compound	symmetry	system	functional	remark	computed widest gap near the Fermi level [eV]	computed gap between filled and empty levels [eV]	net spin moment of the cell [μB]	largest spin moment on one atom [μB]
Mg$_{3}$BN$_{3}$	#123	$\mathrm{Si_{N}}$ (6-fold site), 1 out of 24	HSE06	doubtful: the moment doesn't fit the electron count, so bands are partly filled on this k-mesh	0.649	0.000	1.252	0.249